Calculated properties

Task: estimate the r2SCAN+U result for K3UO4 [P2/c, #13].
Answer: max. atomic-sphere spin moment ms 0.88 μ_B

Task: estimate the r2SCAN meta-GGA result for TiPd14In [P4/mmm].
Answer: distance between the nearest titanium and palladium atoms 2.72 Å, shortest Pd–Pd distance 2.75 Å and distance between the nearest palladium and indium atoms 2.78 Å

Q: What does rev-vdW-DF2 give for CeFeGe3 [I4mm] (+2% uniaxial strain along [001], other dimensions held) (remark: doubtful: the average over energy may be far from the value at the Fermi level itself, and can even change the other way)?
A: The density of electronic states g(E) within roughly 0.2 eV on either side of the Fermi level is 1.736 states/eV per atom.

Q: What does optB88-vdW give for the (101) surface of Ti4IrRh [P4/mmm] (11.6 Å film)?
A: The work function is 2.9 eV.

Task: estimate the r2SCAN+rVV10 result for CsTlSnCl4 [I4mm].
Answer: Vzz at the Cs nucleus -3.35 ×10²¹ V/m², quadrupole asymmetry parameter for cesium 0.00, absolute value of the nuclear quadrupole coupling constant of cesium 0.278 MHz, highest nuclear quadrupole resonance frequency of cesium 0.060 MHz, Vzz at the Tl nucleus -20.7 ×10²¹ V/m² and quadrupole asymmetry parameter for thallium 0.00

Q: What does DFT-LDA give for MnPd4CuGa2 [P4/mmm, #123] (remark: doubtful: it includes the strain energy of another functional's geometry)?
A: The ΔHf is -0.4 eV/atom.

Q: What does r2SCAN meta-GGA give for Y2SiSe [Cmcm, #63]?
A: The electrical resistivity of a square nanowire 8 nm wide at 300 K (r2SCAN, with any SOC correction) is 43.9 μΩ cm, the r2SCAN Drude scattering time τ of electrons at 300 K, including any SOC correction is 13.8 fs, the electrical resistivity due to phonon scattering at 77 K in the Ziman approximation, using r2SCAN with any correction for spin-orbit interaction is 5.62 μΩ cm, the ħω_p (r²SCAN) is 3.04 eV, the r2SCAN phonon-limited temperature coefficient of resistivity α at 300 K with any correction for spin-orbit coupling is 0.367 % per K and the ρ_max/ρ_min over directions (r2SCAN, SOC-corrected where applicable) is 2.09.

Task: estimate the r2SCAN meta-GGA result for Ti3AlN2 [P63/mmc].
Answer: volume per atom 12 Å3/atom